Compound; Space group; Theory; Magnon bandwidth by the fit to orders [meV]; Curie-Weiss temperature by the fit to orders [K]; Magnon speed by the fit to orders [km/s]; Mean-field Néel temperature by the fit to orders [K]
orthorhombic VLi₂Cl₄; Imma, orthorhombic; r2SCAN+U fit to orders; 8; -48; 4.4; 46